Calculated properties

| crystal | functional | birefringence Δn at 589 nm for a photon energy below the direct gap | refractive index n at 589 nm (below the direct band gap) |
|---|---|---|---|
| Sr3Sc2Ge3O12 garnet | r2SCAN with independent particles and HSE06's gap, at 589 nm | 0.000 | 1.84 |